Simulation summary

* SrZnSi [P6_3/mmc], hole carriers: r2SCAN+SOC (remark: The undoped crystal's own electrons and holes change the coefficient by 10 μV/K or more up to 10²⁰ per cm³ at 300 K, up to 10²⁰ at 600 K and up to 10²¹ at 900 K, and the second set's often at heavier doping and lower temperature too. Those values, of which some even have their sign reversed, hang on the overlap, and on giving electrons and holes the same relaxation time. r2SCAN can close a real gap. HSE06 gives these bands no gap) Seebeck coefficient at 900 K (doping 1e+21 per cm³) 33 μV/K
* cubic AlAs(110)/trigonal BaZnO2(01-12): r2SCAN+rVV10 work of separation 1.97 J/m², shortest distance across 1.75 Å, interface dipole 1.38 eV
* YFeO4 [I41/amd]: r2SCAN+U electron mass (in the ab plane) 2.2 m_e, electron mass (along c) 1.6 m_e
* Na2Cu5Si4O14 [P-1]: r2SCAN+U largest atomic moment 0.72 μB, magnetisation 0.00 T, lead of parallel spins over the best other order -7 meV per magnetic atom
* Hg2ZnSe3 [Cc]: HSE calculated band gap 0.57 eV
* MoBr6 [R-3]: r2SCAN+rVV10 shifted to the HSE06 gap refractive index at long wavelengths 3.68, electronic permittivity 13.5, refractive index at 589 nm 1.83, birefringence at long wavelengths 0.317, birefringence at 589 nm 0.354, onset of direct absorption at 1 per μm 0.81 eV
* rock-salt InP, [110] axis strained uniaxially by +2.4%: r²SCAN density of states within about 0.2 eV of the Fermi level 0.511 states/eV per atom, mean Fermi velocity 6.845 10⁵ m/s, uniaxial stress, positive in tension 2.613 GPa
* C6H4Ag2N2O5 [P2_1/c]: r2SCAN+rVV10 mean electron effective mass 15.00 electron masses
* MgZnO2 [Pmc2_1]: r²SCAN gap slope with pressure 24.1 meV/GPa, calculated gap slope with log volume -3.29 eV, calculated least direct gap slope with log volume -3.29 eV, hydrostatic bulk modulus 136 GPa
* C6H15NO4 [P-3]: r2SCAN+SOC valence spin splitting 0.00 meV, valence spin splitting coefficient α 0.00 eV Å, conduction spin splitting 0.00 meV, conduction spin splitting coefficient α 0.00 eV Å
* BaCr2S3 [Cmcm]: r²SCAN mean Bader charge (Ba) 1.55 e, mean Bader charge (Cr) 0.99 e, mean Bader charge (S) -1.18 e
* W5B4C3 [R3m]: r²SCAN density 14.13 g/cm³, energy above competing phases 71 meV/atom, cohesive energy 7.50 eV/atom, states at Fermi level 0.15 per eV per atom
* Sr5CaMg2Ag4 [I4/mmm]: GGA-PBEsol formation energy -0.17 eV per atom
* Pd2Cm2O7 [Fd-3m]: r²SCAN energy above hull 0.0 meV/atom, cohesive energy 5.21 eV/atom, density 9.84 g/cm³, net moment 0.00 μB per formula unit, formation energy with spin-orbit coupling -1.960 eV/atom
* Pb4SnSTe4 [Cm], As_Te (site 4 of 4), 1-in-12 replacement: vdW-DF2 calculated widest gap near the Fermi level 0.871 eV, calculated gap between filled and empty levels 0.000 eV
* CaIrRuGe2 [I-4m2]: PBEsol+DMFT largest lasting moment of a d shell in the paramagnet 0.064 μB, largest instantaneous moment of a d shell 1.424 μB, mass enhancement of the quasiparticles 1.071
* Sc3GaO [P63/mmc]: r²SCAN shear modulus 60.8 GPa, Young's modulus 150 GPa, Poisson ratio 0.23, density 4.41 g/cm³, hydrostatic bulk modulus 92.3 GPa, universal anisotropy index 0.46
* LaTiN2 [R-3m]: r2SCAN-L volume 13.0 Å³ per atom
* Cs5Nb2S4Cl9 [Immm], Se_Cl, Wyckoff position 8l (0, 0.25, 0.13): r2SCAN+rVV10 with HSE06 band edges (remark: further charges may be stable) zero phonon line (electron capture at charge 0) 1.18 eV, relaxation energy (electron capture at charge 0) 0.50 eV, mean phonon energy (electron capture at charge 0) 27 meV, lower bound on the Huang Rhys factor (electron capture at charge 0) 18.8, classical barrier to nonradiative capture (electron capture at charge 0) 0.23 eV, emission peak if radiative (electron capture at charge 0) 0.68 eV
* FeSiO3 [C2/c]: r2SCAN+U nearest neighbours (Si–O) 1.61 Å, nearest neighbours (Fe–O) 1.98 Å
* ScHf2Pd3 [P4/mmm]: r²SCAN shear modulus 31.9 GPa, Young's modulus 88.0 GPa, Poisson ratio 0.38, density 11 g/cm³, hydrostatic bulk modulus 123 GPa, universal anisotropy index 0.70
* Ag2GeS3 [Cc], (010) biaxial strain, ε = +0.5%: GGA-PBEsol lowest optical phonon at the zone centre (negative if imaginary) 24.87 cm⁻¹
* Hf2TiPd4P4 [Pm], [001] axis strained uniaxially by -0.75%: GAM volume 15.6 Å³ per atom
* Rb2HOBr [P2_1/m]: rMS-RPBEl calculated smallest direct gap 3.996 eV
* Cd2MnTe3 [P3m1]: r2SCAN+rVV10 distance to the next valence band of its spin 0.01 eV
* InRh2Si [P4/mmm]: HSE density of states within about 0.2 eV of the Fermi level 0.208 states/eV per atom, mean Fermi velocity 7.833 10⁵ m/s
* Y3Mg3Pt2Ga [P-62m]: r²SCAN mean Bader basin volume (Y) 16.8 Å³, mean Bader basin volume (Mg) 7.5 Å³, mean Bader basin volume (Pt) 39.8 Å³, mean Bader basin volume (Ga) 42.1 Å³
* Rb2ThF6 [P-62m]: GW (G0W0@r2SCAN) quasiparticle weight at valence top 0.80, quasiparticle weight at conduction bottom 0.85
* a-Si-Al-Ca-O (cation ratio Si:Al:Ca = 38:37:25): r2SCAN+rVV10 (remark: a learned potential made the glass; this method failed its lab check; its conductivities tend to be low) Allen-Feldman thermal conductivity (100 K) 0.473 W/(m K), Allen-Feldman thermal conductivity (150 K) 0.665 W/(m K), Allen-Feldman thermal conductivity (200 K) 0.796 W/(m K), Allen-Feldman thermal conductivity (250 K) 0.888 W/(m K), Allen-Feldman thermal conductivity (400 K) 1.04 W/(m K), Allen-Feldman thermal conductivity (500 K) 1.09 W/(m K)
* YTc2 [P2_13], ISPIN = 1: r²SCAN density 8.56 g/cm³, cohesive energy 5.69 eV/atom, states at Fermi level 1.044 per eV per atom
* Ta4AlGeC2 [P-6m2]: r²SCAN states at Fermi level with spin-orbit coupling 0.34 per eV per atom
* Rb2TiV2O8 [P4bm]: r2SCAN, on the structure from r2SCAN electronic permittivity in r2SCAN 3.19